First-principles data

Ti₅Rh₆Zn [Immm, #71] by DFT (r2SCAN) -> energy above hull (E_hull) 30 meV atom⁻¹, E_coh per atom 5.59 eV per atom, Fermi-level density of states 0.80 per eV per atom, unrenormalised electronic heat capacity coefficient 22.4 mJ/(mol K²), D_calc 8.82 g/cm^3